First-principles data

r2SCAN+U gives YAc2MoO6 in P21/c a total spin moment of 0.00 μB/formula unit. r²SCAN predicts that tetragonal CaCu$_{2}$Ga$_{2}$ in I4/mmm has a total spin moment of 0.00 μB/formula unit. r2SCAN+rVV10 predicts that BiHgSe in P-3m1 has a total spin moment of 0.00 μB/formula unit. r2SCAN+rVV10 predicts that ZnBe2I4Br2 in P42/m has a total spin moment of 0.00 μB/formula unit. BEEF-vdW predicts that Co5Ge in Cmmm has a total spin moment of 6.86 μB/formula unit. r2SCAN+rVV10 predicts that rhombohedral PrNdTe$_{2}$ in R3m (remark: 4f moments left out) has a total spin moment of 0.00 μB/formula unit. PBEsol predicts that orthorhombic LaThPbSb in Cmm2 has a total spin moment of 0.00 μB/formula unit. PBEsol predicts that trigonal SrMn$_{2}$F$_{6}$ in P-31m has a total spin moment of 10.00 μB/formula unit. HSE06 gives tetragonal Be$_{8}$Cd$_{7}$PbSn$_{16}$P$_{32}$ in P-4 a total spin moment of 0.00 μB/formula unit. PW91 predicts that orthorhombic FeNiB in Fmmm has a total spin moment of 1.87 μB/formula unit. PBEsol gives orthorhombic CrZn$_{3}$Ir$_{5}$ in Imm2 (remark: another spin order may be lower) a total spin moment of 0.70 μB/formula unit. HSE06+D3 predicts that tetragonal Ag$_{2}$ZnGeTe$_{4}$ in I-4 has a total spin moment of 0.00 μB/formula unit. r²SCAN gives Mn3Fe3Ge2 in P-6m2 a total spin moment of 10.67 μB/formula unit. r²SCAN gives tetragonal TiNiPt$_{6}$ in P4/mmm a total spin moment of 0.00 μB/formula unit. r2SCAN+D4 predicts that monoclinic SbI$_{3}$Cl$_{6}$ in C2 has a total spin moment of 0.00 μB/formula unit. PBE predicts that Mn6PtNi in P4/mmm has a total spin moment of 2.43 μB/formula unit. r²SCAN gives tetragonal CrPd$_{14}$Sn in P4/mmm a total spin moment of 3.00 μB/formula unit. r2SCAN+rVV10 gives trigonal HgIn$_{2}$Se$_{2}$ in P-3m1 a total spin moment of 0.00 μB/formula unit. HSE06+D3 predicts that chalcopyrite lithium selenoindate has a total spin moment of 0.00 μB/formula unit. r²SCAN predicts that tetragonal Sr$_{2}$TiGeO$_{6}$ in I4$_{1}$/amd has a total spin moment of 0.00 μB/formula unit. AM05 predicts that L10 NiFe in P4/mmm has a total spin moment of 3.23 μB/formula unit. HSE06+D3 gives monoclinic titanium(IV) oxybromide (TiOBr$_{2}$) in C2/m a total spin moment of 0.00 μB/formula unit. r²SCAN predicts that trigonal CdZn$_{4}$S$_{5}$ in P3m1 has a total spin moment of 0.00 μB/formula unit. PBE gives monoclinic TaRu in P2/m a total spin moment of 0.00 μB/formula unit. PBEsol gives CoPt2Cu in P4/mmm (remark: other calculations of this phase find no net moment) a total spin moment of 2.58 μB/formula unit. r²SCAN gives orthorhombic ScVNb$_{2}$O$_{8}$ in C222 (remark: another spin order may be lower) a total spin moment of 1.93 μB/formula unit. r²SCAN gives VMoSiC3 in P3m1 a total spin moment of 0.42 μB/formula unit. PBEsol gives orthorhombic MnFeGe$_{2}$ in Cmmm (remark: other calculations of this phase find no net moment) a total spin moment of 0.65 μB/formula unit. r2SCAN+rVV10 predicts that rhombohedral Sr$_{2}$Ga$_{2}$Se in R-3m has a total spin moment of 0.00 μB/formula unit. r²SCAN predicts that cubic TaRe$_{2}$Si in Fm-3m has a total spin moment of 0.00 μB/formula unit. PBEsol gives monoclinic K$_{4}$Co$_{7}$O$_{16}$ in P2$_{1}$ (remark: doubtful: two programs disagree under PBEsol; another spin order may be lower) a total spin moment of 11.00 μB/formula unit. PBEsol gives cubic RbMgNdHg in F-43m (remark: not the ground state; doubtful: the cells may be in different spin or electronic states, so their differences needn't come from the stated change) a total spin moment of 4.07 μB/formula unit.